Computed values

According to HSE06+D3, orthorhombic CCl₂F₂ (#43) has a cell volume of 823.2 Å³ and a number of formula units Z of 8.
At the MS-B86bl level, tetragonal CuO (#131) shows a volume of the conventional unit cell (4 atoms) of 44.37 Å³.
According to HSE06, trigonal Al₄Ga₃InN₈ (#156) has a cell volume V of 181.6 Å³, a number of formula units Z of 1 and a volume per atom of 11.35 Å³.
According to PBEsol, tetragonal C₂NbTa (#129) has a volume of the conventional unit cell of 87.82 Å³ and a number of formula units Z of 2.
At the rev-vdW-DF2 level, pyrite FeS2 (Pa-3) shows a cell volume V of 156.4 Å³, a number of formula units Z of 4 and a volume per atom of 13.03 Å³.
At the SevenNet-0 (machine-learned potential) level, monoclinic N₆SnTi₅ (#12) shows a unit-cell volume of 245.3 Å³ and a number of atoms in the cell of 24.
At the PBEsol level, monoclinic BNaO₂ (#14) shows a unit-cell volume (16 atoms) of 210.0 Å³.
At the r2SCAN+rVV10 level, clinoenstatite (MgO₃Si) (#14) shows a unit-cell volume (Z = 8) of 411.2 Å³ and a volume per atom of 10.28 Å³.
According to HSE06, MgHF (Cmmm) has a unit-cell volume (12 atoms) of 126.8 Å³.
According to r2SCAN, Ta6Cu8Be15 (Fm-3m) has a volume of the unit cell (116 atoms) of 1246 Å³.
At the r2SCAN level, monoclinic Ga₃Mg₂Ni₂ (#12) shows a unit cell volume of 212.6 Å³ and a number of atoms in the cell of 14.
According to PBEsol, Ti5Ge3 (P63/mcm) has a cell volume of 250.6 Å³ and a number of atoms in the cell of 16.